{"compound": "Ba2Sc2Ag2S4TeSe", "space_group": "Amm2", "method": "GGA-PBEsol", "remark": "doubtful: the cell and its end members may not have kept one structure", "ΔH_mix relative to BaScAgS2Se (Cmcm) and BaScAgS2Te (Cmcm) [meV/atom]": 7.262}